First-principles data

Formula & Space group & Functional & V/N [Å³ per atom] \\
\hline
Ba(O2)2 & P21/c & r2SCAN & 17 \\